## Nowotny–Juza LiCdP
r²SCAN0 results
enthalpy of formation: -0.61 eV atom⁻¹

## Cu3Ge (No. 221)
r²SCAN results
enthalpy of formation: 0.03 eV atom⁻¹

## Sc2SeTe (No. 160)
optPBE-vdW results
enthalpy of formation: -1.32 eV atom⁻¹

## RbLaP4O12 (No. 4)
r²SCAN results
enthalpy of formation: -2.67 eV atom⁻¹

## Be2Sn2P3Sb (No. 5)
PBEsol+D3(BJ) results
remark: doubtful: it includes the strain energy of another functional's geometry
enthalpy of formation: -0.11 eV atom⁻¹

## Sr2HgF6 (No. 71)
r²SCAN+D3(BJ)-ATM results
enthalpy of formation: -3.38 eV atom⁻¹

## half-Heusler TiNiSn
BEEF-vdW results
enthalpy of formation: -0.47 eV atom⁻¹

## vacancy-ordered double perovskite Cs2TcCl6 (Fm-3m)
r²SCAN+rVV10 results
enthalpy of formation: -1.79 eV atom⁻¹